Computed values

* orthorhombic PdCu4Au3 (space group Pmma): r2SCAN R(450 nm) 55 %, R(550 nm) 63 %, R(633 nm) 67 %, R(650 nm) 68 %
* tetragonal WPd3 (space group I4/mmm), +1% uniaxial strain along [110]: EAM (force field) wavenumber of the lowest-lying optical phonon at the Brillouin zone centre (negative if imaginary) 115.5 cm^-1
* monoclinic CuAgAl (space group P2/m): r2SCAN cell volume per atom 14.5 Å³/atom
* BaIn2Ga2 (space group I4/mmm): r2SCAN average QTAIM atomic volume of Ba 28.8 Å3, average QTAIM atomic volume of In 28.1 Å3, average QTAIM atomic volume of Ga 24.3 Å3